compound, method, remark, calculated band gap including tail states [eV]
amorphous Si41Sc22Ta21La16 oxynitride with 9% N, HSE06, a learned potential made the glass, 4.439